First-principles data

PET-MAD-S 1.6+D3(BJ) (machine-learned potential) gives SrBiF5 [C2/c] a unit-cell volume of 397.8 Å³ and a number of atoms in the cell of 28.